When Cu₃Ni₆Ru₄Co₂ (space group C2/m) (-1.5% [010] uniaxial strain) is calculated with PBEsol+DMFT, the electronic specific heat coefficient is 79.21 mJ/(mol K²).

When ZnCo₄V₃ (space group R-3m) is calculated with PBEsol+DMFT, the electronic specific heat coefficient is 77.200 mJ/(mol K²).

We ran r²SCAN on BiSnIn₆ (space group P4/mmm) and found that its cohesive energy Ec is 2.44 eV/atom, its electronic DOS g(EF) is 0.47 per eV per atom, its Sommerfeld parameter γ from the bare DOS at EF is 8.80 mJ/(mol K²), its crystallographic density Dx is 7.67 g/cm³ and its spin-orbit-corrected formation energy per atom is 0.056 eV/atom.

We ran r²SCAN on ZrCr₂O₈ (space group Pmn2₁) and found that its vibrational contribution to the entropy at 50 K is 32 J/(mol K), its vibrational contribution to the entropy at 100 K is 82 J/(mol K), its vibrational contribution to the entropy at 200 K is 173 J/(mol K), its vibrational contribution to the entropy at 298 K is 244 J/(mol K), its vibrational contribution to the entropy at 600 K is 400 J/(mol K) and its vibrational contribution to the entropy at 1000 K is 530 J/(mol K).

We ran r²SCAN on Sn₂Au₂Ca₃ (space group C2/m) and found that its hull distance is 40 meV per atom, its cohesive energy Ec is 3.57 eV/atom, its electronic DOS g(EF) is 0.30 per eV per atom, its Sommerfeld parameter γ from the bare DOS at EF is 4.97 mJ/(mol K²), its crystallographic density Dx is 6.60 g/cm³ and its spin-orbit-corrected formation energy per atom is -0.771 eV/atom.

We ran r²SCAN on YGe (space group I4₁/amd) and found that its hull distance is 29 meV per atom, its cohesive energy Ec is 4.95 eV/atom, its electronic DOS g(EF) is 0.64 per eV per atom, its Sommerfeld parameter γ from the bare DOS at EF is 3.04 mJ/(mol K²) and its crystallographic density Dx is 5.87 g/cm³.

We ran r²SCAN on Sc2Se (space group C2/m) and found that its hull distance is 105 meV per atom, its cohesive energy Ec is 4.65 eV/atom, its electronic DOS g(EF) is 0.66 per eV per atom, its Sommerfeld parameter γ from the bare DOS at EF is 4.65 mJ/(mol K²) and its crystallographic density Dx is 4.50 g/cm³.

When FeTa₆As₂ (space group P-62m) is calculated with r²SCAN, the hull distance is 76 meV per atom, the cohesive energy Ec is 6.75 eV/atom, the electronic DOS g(EF) is 0.61 per eV per atom, the Sommerfeld parameter γ from the bare DOS at EF is 13.05 mJ/(mol K²), the crystallographic density Dx is 14.58 g/cm³ and the spin-orbit-corrected formation energy per atom is -0.296 eV/atom.

When Zn₅AuSc₆ (space group Cmmm) is calculated with r²SCAN, the hull distance is 0.0 meV per atom, the cohesive energy Ec is 3.40 eV/atom, the electronic DOS g(EF) is 0.67 per eV per atom, the Sommerfeld parameter γ from the bare DOS at EF is 19.0 mJ/(mol K²), the crystallographic density Dx is 5.90 g/cm³ and the spin-orbit-corrected formation energy per atom is -0.498 eV/atom.

When Ni₃Mg₂Si Laves phase is calculated with PBEsol+DMFT, the electronic specific heat coefficient is 6.600 mJ/(mol K²).

We ran r²SCAN on Al₁₂GaMg₁₆ (space group Cm) and found that its hull distance is 13 meV per atom, its cohesive energy Ec is 2.55 eV/atom, its electronic DOS g(EF) is 0.35 per eV per atom, its Sommerfeld parameter γ from the bare DOS at EF is 23.5 mJ/(mol K²) and its crystallographic density Dx is 2.29 g/cm³.

We ran PET-OMAD-S (machine-learned potential) on Mg₄SrK (space group F-43m) and found that its lowest zone-center optical phonon frequency (negative if imaginary) is 115.1 1/cm, its average linear thermal expansion coefficient at 300 K is 27.77 ppm/°C, its heat-capacity-weighted average of the mode Grüneisen parameters at 300 K is 1.381, its constant-pressure heat capacity at 300 K is 149.70 J/(mol K) and its entropy (298.15 K) is 233.46 J/(mol K).

When Zr₂HfSe₆ (space group P-3m1) is calculated with r2SCAN+rVV10, the Cv(50 K) is 74.7 J/(mol K), the Cv(100 K) is 155.7 J/(mol K), the Cv(200 K) is 203.4 J/(mol K), the Cv(298 K) is 214.2 J/(mol K), the Cv(600 K) is 222.3 J/(mol K) and the Cv(1000 K) is 223.2 J/(mol K).

When Mn₃Sc₂Ge (space group Ama2) is calculated with r²SCAN, the hull distance is 66 meV per atom, the cohesive energy Ec is 3.97 eV/atom, the electronic DOS g(EF) is 0.64 per eV per atom, the Sommerfeld parameter γ from the bare DOS at EF is 9.06 mJ/(mol K²) and the crystallographic density Dx is 5.40 g/cm³.

We ran r²SCAN on ZnCdSeS (space group P3m1) and found that its vibrational contribution to the entropy at 50 K is 22.4 J/(mol K), its vibrational contribution to the entropy at 100 K is 56.0 J/(mol K), its vibrational contribution to the entropy at 200 K is 109.2 J/(mol K), its vibrational contribution to the entropy at 298 K is 145.2 J/(mol K), its vibrational contribution to the entropy at 600 K is 212.8 J/(mol K) and its vibrational contribution to the entropy at 1000 K is 263.2 J/(mol K).

We ran r²SCAN on SnCuNb₂ (space group P4/mmm) and found that its hull distance is 67 meV per atom, its cohesive energy Ec is 5.09 eV/atom, its electronic DOS g(EF) is 0.42 per eV per atom, its Sommerfeld parameter γ from the bare DOS at EF is 3.92 mJ/(mol K²), its crystallographic density Dx is 8.91 g/cm³ and its spin-orbit-corrected formation energy per atom is -0.089 eV/atom.